DFT results

[mBEEF] ScGaAl2N4 (P3m1): directional harmonic mean hole mass ⟨1/m_h*⟩⁻¹ = 0.868 mₑ
[LAK] Fr3KCl4 (Cmmm) (remark: doubtful): directional harmonic mean hole mass ⟨1/m_h*⟩⁻¹ = 1.349 mₑ